Simulation summary

r2SCAN with HSE06 band edges predicts that interstitial H in pseudowollastonite (CaSiO3) (space group C2/c) (in the growth that favours it most) has a defect formation energy of the +1 charge state for EF at the valence band edge of -2.19 eV, a defect formation energy of the 0 charge state for EF at the valence band edge of 2.99 eV and a defect formation energy of the -1 charge state for EF at the valence band edge of 6.26 eV.